Computed values

r²SCAN with the gap of HSE06, with independent particles gives eulytite (Bi₄Si₃O₁₂) a largest principal static electronic refractive index n(0) of 1.96 and a WDD single-effective-oscillator energy E_o of 9.1 eV.
r²SCAN with the gap of HSE06, with independent particles gives Nb₂Te₄O₁₃ (P1̄, No. 2) a largest principal static electronic refractive index n(0) of 2.24 and a WDD single-effective-oscillator energy E_o of 7.3 eV.
r²SCAN+rVV10 with the gap of HSE06, with independent particles gives CdBe2Te3 (P42/mnm) a largest principal static electronic refractive index n(0) of 2.61 and a WDD single-effective-oscillator energy E_o of 5.4 eV.